* PdTe2–single-layer Sb2Te3 interface: r2SCAN+rVV10 unrelaxed work of separation 0.309 J/m², spacing 3.25 Å, work function of the contact 4.80 eV, change of vacuum level on adding the sheet -0.250 eV
* Ti(10-11)–single-layer GaS interface: r2SCAN+rVV10 (remark: the sheet didn't stay whole) unrelaxed work of separation 6.599 J/m², spacing 1.468 Å, work function of the contact 4.122 eV, change of vacuum level on adding the sheet 1.025 eV
* Ag(110)–single-layer Bi2Te3 interface: r2SCAN+rVV10 unrelaxed work of separation 0.848 J/m², spacing 2.37 Å, work function of the contact 4.176 eV
* PtTe–single-layer PdSe2 interface: r2SCAN+rVV10 unrelaxed work of separation 0.333 J/m², spacing 3.14 Å, work function of the contact 4.77 eV, change of vacuum level on adding the sheet 0.133 eV